Computed values

CrHf6As2 (P-62m, #189)
functional: r2SCAN
orbital-resolved DOS at E_F for Hf 5d (eV⁻¹ per Hf atom): 0.59
orbital-resolved DOS at E_F for Cr 3d (eV⁻¹ per Cr atom): 0.78
orbital-resolved DOS at E_F for As 4s (eV⁻¹ per As atom): 0.006
orbital-resolved DOS at E_F for As 4p (eV⁻¹ per As atom): 0.057

TaNi2/diamond(001) Schottky junction
functional: r2SCAN
interfacial energy: 3.87 J/m2

CaW2O10P2 (Fddd, #70)
functional: r2SCAN+U
band-gap shift per unit pressure: 13.3 meV/GPa
calculated derivative of the band gap with respect to ln V: -1.76 eV
calculated derivative of the smallest direct gap with respect to ln V: -2.02 eV
logarithmic volume derivative of the magnetic moment: 0.36
bulk modulus (K): 132 GPa

La2Cu3Zn4Ga (P-4m2)
functional: r2SCAN
zinc 3d occupation number per atom: 9.9
centroid of the occupied Zn 3d PDOS (E_F = 0): -7.33 eV
gallium 4s occupation number per atom: 1.4
centroid of the occupied Ga 4s PDOS (E_F = 0): -6.33 eV
gallium 4p occupation number per atom: 2.9
centroid of the occupied Ga 4p PDOS (E_F = 0): -2.50 eV

KAuTe (Pmma)
functional: r2SCAN+rVV10
net spin moment: 0.00 μ_B/atom

PtSO4 (P4_2/m, #84)
functional: r2SCAN
11 component of the elastic stiffness tensor in Voigt notation: 56.6 GPa
12 component of the elastic stiffness tensor in Voigt notation: 1.2 GPa
13 component of the elastic stiffness tensor in Voigt notation: 34.7 GPa
33 component of the elastic stiffness tensor in Voigt notation: 159 GPa
44 component of the elastic stiffness tensor in Voigt notation: 15.2 GPa
66 component of the elastic stiffness tensor in Voigt notation: 9.6 GPa

4H-SiC covered by a-Sn0.9Si0.1O2
functional: r2SCAN with hybrid band edges
remark: a learned potential made the glass; this method failed a lab check: barrier for electrons
conduction band offset (Sn0.9Si0.1O2 minus 4H-SiC): -1.979 eV

T-YTaO4 (I41/a), (112) surface, ending in O over 2 O
functional: r2SCAN
surface energy γ: 1.26 J/m2